hafnium carbide (Hf2C) (space group No. 162) | PBEsol | unit-cell volume (9 atoms): 142.2 Å³
cubic BaPbO3 (space group Pm-3m) | HISS | volume of the conventional unit cell (5 atoms): 76.00 Å³
lanthanum nickel oxide (La4NiO8) (space group No. 65) | PBEsol | cell volume: 349.2 Å³ | number of atoms in the cell: 26
Ge1 Pd1 Te4 (space group No. 10) | r2SCAN+rVV10 | conventional cell volume (Z = 1): 153.2 Å³ | volume per atom: 25.53 Å³
Au6CdBi intermetallic (space group No. 25) | PBEsol | cell volume: 149.6 Å³ | number of atoms in the cell: 8 | volume per atom: 18.69 Å³
RhAu7 intermetallic (space group No. 225) | r²SCAN | cell volume V: 544.6 Å³ | number of formula units Z: 4 | volume per atom: 17.02 Å³
CS2 (carbon bisulfide) (space group No. 136) | PET-OMAD-S+D3(BJ) (machine-learned potential) (remark: doubtful: it relaxed to a cell whose proportions differ from the given one's by over 8%) | unit cell volume: 143.7 Å³ | number of atoms in the cell: 6
aluminum ruthenium oxide (AlRu2O6) (space group No. 150) | r²SCAN | cell volume V (27 atoms): 264.9 Å³
As1 Au1 Ge1 (space group No. 156) | HSE06 | cell volume V (Z = 1): 57.50 Å³ | volume per atom: 19.17 Å³
Mg6ZnO7 (space group C2/m) | rigid-ion Morse (force field) | unit-cell volume: 264.9 Å³ | number of formula units Z: 2
Cu2In3 intermetallic (space group No. 164) | r²SCAN | volume of the unit cell (5 atoms): 96.30 Å³
Li1 N3 Si2 (space group No. 36) | r²SCAN | unit-cell volume: 232.6 Å³ | number of atoms in the cell: 24